Simulation summary

crystal	symmetry	case	functional	result	experiment
ZrTa2Pd9	#139	-	r²SCAN	energy above hull 14 meV/atom; cohesive energy 5.46 eV/atom; states at Fermi level 0.31 per eV per atom; unenhanced Sommerfeld coefficient 8.9 mJ/(mol K²); density 12.6 g/cm³; formation energy with spin-orbit coupling -0.589 eV/atom	-
Sc2CuIn	#225	-	r²SCAN	energy above hull 72 meV/atom; cohesive energy 3.96 eV/atom; states at Fermi level 0.59 per eV per atom; unenhanced Sommerfeld coefficient 5.60 mJ/(mol K²); density 5.59 g/cm³	-
MgIn2(BO3)2	#2	-	r²SCAN	vibrational entropy (50 K) 15 J/(mol K); vibrational entropy (100 K) 53 J/(mol K); vibrational entropy (200 K) 131 J/(mol K); vibrational entropy (298 K) 197 J/(mol K); vibrational entropy (600 K) 346 J/(mol K); vibrational entropy (1000 K) 474 J/(mol K)	-
RhIr2Ga4	#139	-	r²SCAN	energy above hull 103 meV/atom; cohesive energy 4.90 eV/atom; states at Fermi level 0.39 per eV per atom; unenhanced Sommerfeld coefficient 6.37 mJ/(mol K²); density 11.98 g/cm³; formation energy with spin-orbit coupling -0.447 eV/atom	-
Ba2HfTaO6	#225	-	r²SCAN	energy above hull 37 meV/atom; cohesive energy 6.93 eV/atom; states at Fermi level 0.21 per eV per atom; unenhanced Sommerfeld coefficient 4.9 mJ/(mol K²); density 8.59 g/cm³; formation energy with spin-orbit coupling -3.379 eV/atom	-
NiCuCl6	R-3	-	PBEsol+DMFT	electronic heat capacity coefficient γ 25.456 mJ/(mol K²)	-
CuGaSeS	#9	-	r²SCAN	isochoric heat capacity (50 K) 28.8 J/(mol K); isochoric heat capacity (100 K) 58.4 J/(mol K); isochoric heat capacity (200 K) 84.0 J/(mol K); isochoric heat capacity (298 K) 92.0 J/(mol K); isochoric heat capacity (600 K) 97.6 J/(mol K); isochoric heat capacity (1000 K) 99.2 J/(mol K)	-
rock-salt CsBr	Fm-3m	-	PET-OMAD-S (machine-learned potential)	mean linear thermal expansion coefficient at 300 K 38.90 10⁻⁶/K; mean Grüneisen parameter at 300 K 1.581; heat capacity at constant pressure at 300 K 52.28 J/(mol K); entropy at 298.15 K 117.78 J/(mol K)	CsBr (Pm-3m): linear thermal expansion coefficient = 47.1 10⁻⁶/K (283 K), Grüneisen parameter = 1.93 (expansion), heat capacity = 52.9 J/(mol K) (298 K), standard entropy = 113.05 J/(mol K) (298 K)
ZrSnSb	Fddd	-	r²SCAN	energy above hull 120 meV/atom; cohesive energy 4.26 eV/atom; states at Fermi level 0.48 per eV per atom; unenhanced Sommerfeld coefficient 3.36 mJ/(mol K²); density 7.41 g/cm³; formation energy with spin-orbit coupling -0.428 eV/atom	-
magnesium selenide (MgSe)	#59	-	r²SCAN	lowest optical phonon at the zone centre (negative if imaginary) 41.14 cm⁻¹; mean linear thermal expansion coefficient at 300 K 3.692 10⁻⁶/K; mean Grüneisen parameter at 300 K 0.268; heat capacity at constant pressure at 300 K 45.92 J/(mol K); entropy at 298.15 K 66.38 J/(mol K)	MgSe (rock salt, Fm-3m): heat capacity = 47.98 J/(mol K) (298 K), standard entropy = 62.76 J/(mol K) (298 K)
La6InSn2	P-62m	-	r²SCAN	energy above hull 0.0 meV/atom; cohesive energy 4.28 eV/atom; states at Fermi level 0.73 per eV per atom; unenhanced Sommerfeld coefficient 15.48 mJ/(mol K²); density 6.27 g/cm³; formation energy with spin-orbit coupling -0.670 eV/atom	-
Y3Mg3Cu2Ga	#189	-	r²SCAN	energy above hull 61 meV/atom; cohesive energy 3.41 eV/atom; states at Fermi level 0.68 per eV per atom; unenhanced Sommerfeld coefficient 14.31 mJ/(mol K²); density 4.52 g/cm³	-
SrCuSb	#194	-	r2SCAN+rVV10	vibrational entropy (50 K) 16.5 J/(mol K); vibrational entropy (100 K) 49.2 J/(mol K); vibrational entropy (200 K) 94.2 J/(mol K); vibrational entropy (298 K) 122.7 J/(mol K); vibrational entropy (600 K) 174.3 J/(mol K); vibrational entropy (1000 K) 212.4 J/(mol K)	-
Ag3RuF8	#21	-	r²SCAN	energy above hull 80 meV/atom; cohesive energy 3.37 eV/atom; states at Fermi level 0.14 per eV per atom; unenhanced Sommerfeld coefficient 3.8 mJ/(mol K²); density 4.42 g/cm³	-
ZrRu3C	#166	-	PBEsol+DMFT	electronic heat capacity coefficient γ 4.510 mJ/(mol K²)	-
TaCoZn	Cmcm	-	r²SCAN	energy above hull 72 meV/atom; cohesive energy 4.84 eV/atom; states at Fermi level 0.58 per eV per atom; unenhanced Sommerfeld coefficient 4.08 mJ/(mol K²); density 12.35 g/cm³; formation energy with spin-orbit coupling -0.127 eV/atom	-
Zr4PdAg	#65	-	r²SCAN	energy above hull 12 meV/atom; cohesive energy 5.24 eV/atom; states at Fermi level 0.40 per eV per atom; unenhanced Sommerfeld coefficient 5.64 mJ/(mol K²); density 7.76 g/cm³	-
Ho3GaO6	Cmc21	-	r²SCAN	isochoric heat capacity (50 K) 34 J/(mol K); isochoric heat capacity (100 K) 86 J/(mol K); isochoric heat capacity (200 K) 159 J/(mol K); isochoric heat capacity (298 K) 197 J/(mol K); isochoric heat capacity (600 K) 234 J/(mol K); isochoric heat capacity (1000 K) 243 J/(mol K)	-
ordered Hf0.5Zr1.5Si	#42	-	r²SCAN	energy above hull 3 meV/atom; cohesive energy 6.28 eV/atom; states at Fermi level 0.44 per eV per atom; unenhanced Sommerfeld coefficient 3.12 mJ/(mol K²); density 7.33 g/cm³; formation energy with spin-orbit coupling -0.815 eV/atom	-
W2RhPt	P4/mmm	-	r²SCAN	energy above hull 34 meV/atom; cohesive energy 6.96 eV/atom; states at Fermi level 0.60 per eV per atom; unenhanced Sommerfeld coefficient 5.60 mJ/(mol K²); density 18.5 g/cm³; formation energy with spin-orbit coupling -0.184 eV/atom	-
PdPt4Ni3	#139	-	PBEsol+DMFT	electronic heat capacity coefficient γ 50.400 mJ/(mol K²)	-
Mg2SbS	#166	-	r²SCAN	energy above hull 115 meV/atom; cohesive energy 3.17 eV/atom; states at Fermi level 0.24 per eV per atom; unenhanced Sommerfeld coefficient 2.20 mJ/(mol K²); density 3.96 g/cm³; formation energy with spin-orbit coupling -0.940 eV/atom	-
Pr2MgNiO6	#148	element: Ni	PBEsol, harmonic, at constant volume	harmonic heat capacity at 298 K by PBEsol 193 J/(mol K)	-
Ag5Ge	#65	-	r²SCAN	energy above hull 100 meV/atom; cohesive energy 2.94 eV/atom; states at Fermi level 0.30 per eV per atom; unenhanced Sommerfeld coefficient 4.26 mJ/(mol K²); density 9.78 g/cm³	-